DFT results

When V5Fe2 [#12] is calculated with DFT-r2SCAN, the volume per atom is 13 Å3/atom.
We ran DFT-r2SCAN on Cu2HgSiTe2S2 [#5] and found that its V_zz at the Cu nucleus is -2.24 ×10²¹ V/m², its asymmetry parameter of the electric field gradient at Cu is 0.53, its magnitude of the Cu quadrupole coupling constant is 11.9 MHz, its highest zero-field quadrupole resonance frequency of the Cu nuclei is 6.24 MHz, its V_zz at the Si nucleus is -0.53 ×10²¹ V/m² and its asymmetry parameter of the electric field gradient at Si is 0.29.
We ran r²SCAN+rVV10 on the gallium oxide (01-12) (R-3c)/barium triselenide (001) (P-42_1m) interface, lattice match 2 and found that its work of separation per unit area is 0.591 J m-2, its shortest distance across the interface is 2.50 Å and its potential step due to the interface dipole is -0.352 eV.
We ran PET-OMat-S (machine-learned potential) on PdNiSn4 [#123] (remark: without LO-TO splitting) and found that its ω_max(Γ) is 153 cm⁻¹.
We ran DFT-r2SCAN on the (100) face of Ca3GaN [#221] and found that its surface energy per unit area is 0.7 J m-2.
We ran r²SCAN+rVV10 on diindium pentatelluride [#87] (remark: without LO-TO splitting) and found that its ω_max(Γ) is 194 cm⁻¹.
We ran DFT-HSE06 on the H_{i}–H_{i} complex in germanium and found that its pair binding energy (H_{i}[-] + H_{i}[+] -> (H_{i}–H_{i})[0], isolated defects minus complex) is 2.15 eV.
When Zr3RuRh2 [#123] is calculated with DFT-r2SCAN (remark: metallic, and in good metals electrons carry most of the heat), the Pugh ratio (K/G) is 4.37, the longitudinal elastic wave velocity (v_l) is 5.07 km/s, the v_t is 2.12 km/s, the mean sound velocity v_m is 2.40 km/s, the Θ_D is 275 K and the minimum phonon thermal conductivity is 0.77 W/m·K.
When vanadium pentasulfide [#59] is calculated with HSE06+D3(BJ), the theoretical band gap is 1.2 eV.
When Hf2FeIn [P4/mmm] is calculated with rSCAN, the total magnetic moment per atom is 0.1 μB/atom.
We ran r²SCAN+rVV10 on AgGaSiSe4 [#82] (at T = 600 K) and found that its intragranular κ_lat along the a axis (grain size 100 nm) is 0.77 W/m·K, its single-grain lattice thermal conductivity κ_l (b axis, 100 nm grain) is 0.77 W/m·K and its lattice thermal conductivity along the c axis within a single 100 nm grain is 0.82 W/m·K.
When an isolated Al impurity in hexagonal Sb2Te [#164] is calculated with r²SCAN+rVV10 (remark: it replaces Sb), the solution energy at the solubility limit is 0.41 eV and the solute relaxation volume is -9.6 Å³ per solute atom.
We ran DFT-r2SCAN on Sr2InRuO6 [#12] and found that its maximum spin moment within an atomic sphere is 1.59 μB.
We ran rVV10 on C3S8 [#2] (P = 1 GPa) and found that its theoretical band gap is 1.1 eV.
When Ta4Nb3Mo [#123] is calculated with DFT-r2SCAN, the rigidity modulus is 50.2 GPa, the Young modulus is 139 GPa, the Poisson's ratio ν is 0.38, the mass density is 12.9 g cm⁻³, the inverse volume compressibility is 199 GPa and the A_U is 0.27.
When PbVO(PO4) [#2] is calculated with r²SCAN+U, the Curie–Weiss temperature is -18 K.